{"compound": "hexachlorobenzene (C₆Cl₆)", "method": "LDA", "theoretical bandgap [eV]": 3.20}
{"compound": "OsO₄", "space_group": "C2/c", "method": "HSE06", "theoretical bandgap [eV]": 4.62}
{"compound": "Ca5Te4S", "space_group": "I-4m2", "method": "HSEsol", "theoretical bandgap [eV]": 3.46}
{"compound": "PbAsO2F", "space_group": "Cmcm", "method": "HSE06", "theoretical bandgap [eV]": 3.23}
{"compound": "TaNb3Au", "space_group": "Cmmm", "method": "PBEsol", "theoretical bandgap [eV]": 0.00}
{"compound": "Na3Ce3InS8", "space_group": "R-3m", "method": "HSE06", "theoretical bandgap [eV]": 1.25}
{"compound": "K₂TlBi₂F₁₀", "space_group": "P4/mbm", "method": "HSE06", "theoretical bandgap [eV]": 2.39}
{"compound": "Ca₂Ir₂ZnGe₃", "space_group": "Cm", "method": "r²SCAN", "theoretical bandgap [eV]": 0.00}